Hf₂N₂Te (P-3m1, No. 164)
functional: DFT (PBEsol)
unit cell volume (Z = 1): 80.00 Å³

InAlS₂ (C2/c, No. 15)
functional: r2SCAN meta-GGA
unit cell volume: 397.2 Å³
number of formula units Z: 4

Nb₃CN₂ (P2₁, No. 4)
functional: DFT (PBEsol)
remark: doubtful: it relaxed to a cell whose proportions differ from the given one's by over 8%
unit cell volume (Z = 2): 127.1 Å³

Al4PN2Sb (Pm)
functional: r2SCAN meta-GGA
unit cell volume: 124.3 Å³
number of formula units Z: 1
volume per atom: 15.53 Å³

Cu₃InSe₄ (P-4m2, No. 115)
functional: DFT (PBEsol)
cell volume V: 174.5 Å³
number of formula units Z: 1

Mn3FeCr8O16 (Cm)
functional: PBE+U
volume of the conventional unit cell (Z = 2): 631.1 Å³

Pt2Mo-type VNi₂
functional: WC
cell volume V (Z = 2): 66.13 Å³

GaAl₃As₄ (Pm, No. 6)
functional: DFT (PBE)
unit cell volume: 189.5 Å³
number of formula units Z: 1

Mg₃V₂O₈ (R-3m, No. 166)
functional: DFT (PBEsol)
volume of the unit cell (hexagonal axes): 434.4 Å³
number of formula units Z: 3

Ni₂Si₃ (P6₃/mmc, No. 194)
functional: r2SCAN meta-GGA
unit-cell volume: 128.0 Å³
number of atoms in the cell: 10
volume per atom: 12.80 Å³

Hf4NiIr (I422)
functional: r2SCAN meta-GGA
volume of the unit cell: 225.2 Å³
number of formula units Z: 2

CdHg₂Cu₂Te₅ (R3m, No. 160)
functional: PET-OMAD-S (machine-learned potential)
unit cell volume (hexagonal axes): 901.5 Å³
number of formula units Z: 3
volume per atom: 30.05 Å³